Within r2SCAN+rVV10, tetragonal PbAc2S4 [I-42d] is found to have a cell volume V of 725.2 Å³ and a number of formula units Z of 4.

Within PBEsol, cubic perovskite KMnF3 [Pm-3m] is found to have a cell volume V (5 atoms) of 72.19 Å³.

rhombohedral Sr5Ca4MgTe10 [R3m] was studied in r²SCAN, where its cell volume V (hexagonal axes, Z = 3) equals 2123 Å³ and its volume per atom equals 35.38 Å³.

monoclinic Pt2Fe5Pd3 [P2/m] was studied in TM, where its cell volume V (Z = 1) equals 134.1 Å³ and its volume per atom equals 13.41 Å³.

CuAlF4 [P-43m] was studied in LDA, where its cell volume V (Z = 1) equals 76.44 Å³.

Within rSCAN, SnZrO3 [P4mm] is found to have a cell volume V (Z = 1) of 71.94 Å³.

Within r²SCAN, monoclinic Sr2Al2GeO7 [P21] is found to have a cell volume V of 335.3 Å³, a number of atoms in the cell of 24 and a volume per atom of 13.97 Å³.

GePb3C4 [Pmm2] was studied in LDA, where its cell volume V equals 126.5 Å³, its number of atoms in the cell equals 8 and its volume per atom equals 15.81 Å³.

rock-salt CaS [Fm-3m] was studied in PET-OMAD-S (machine-learned potential), where its cell volume V equals 178.7 Å³, its number of formula units Z equals 4 and its volume per atom equals 22.34 Å³.

Within r²SCAN, rhombohedral Co3Ni2 [R-3m] is found to have a cell volume V (hexagonal axes, Z = 3) of 159.8 Å³.

tetragonal MgLa2SiO6 [I4/m] was studied in PBEsol+D3(BJ), where its cell volume V equals 214.6 Å³, its number of atoms in the cell equals 20 and its volume per atom equals 10.73 Å³.

Within r²SCAN, monoclinic Ba4SnGeP4 [P21] is found to have a cell volume V (20 atoms) of 620.9 Å³.

monoclinic TiAl [P2/m] was studied in PBEsol, where its cell volume V equals 95.43 Å³, its number of atoms in the cell equals 6 and its volume per atom equals 15.90 Å³.

Within MACE-MPA-0 (machine-learned potential), tetragonal Na2CdSnS4 [I-4] is found to have a cell volume V of 442.7 Å³, a number of formula units Z of 2 and a volume per atom of 27.67 Å³.

trigonal Mo2Nb2CN [P3m1] was studied in r²SCAN, where its cell volume V (Z = 1) equals 78.97 Å³.

Within r²SCAN, monoclinic SrCa7Zr12O32 [Cm] is found to have a cell volume V of 1502 Å³ and a number of formula units Z of 2.

monoclinic BiSb2Se5 [C2/m] was studied in r2SCAN+rVV10, where its cell volume V (Z = 4) equals 904.6 Å³.

rhombohedral Sc3C [R-3m] was studied in r2SCAN+rVV10, where its cell volume V (hexagonal axes) equals 237.8 Å³ and its number of formula units Z equals 3.

orthorhombic SnPb3S4 [Cmmm] was studied in PBEsol, where its cell volume V (16 atoms) equals 403.1 Å³.

tetragonal FeCoPt2 [I4/mmm] was studied in PBEsol, where its cell volume V (8 atoms) equals 105.6 Å³.

Within PBEsol, orthorhombic Cd2GaNO2 [Cmc21] is found to have a cell volume V (Z = 4) of 344.7 Å³ and a volume per atom of 14.36 Å³.

Within HSE06, rhombohedral Cu5Ge [R32] is found to have a cell volume V (hexagonal axes) of 223.5 Å³ and a number of formula units Z of 3.

cubic PuPd3C [Pm-3m] was studied in PET-OMat-S (machine-learned potential), where its cell volume V equals 80.45 Å³ and its number of formula units Z equals 1.

Within OFR2, cubic Zr4P [Pm-3m] is found to have a cell volume V (5 atoms) of 116.4 Å³.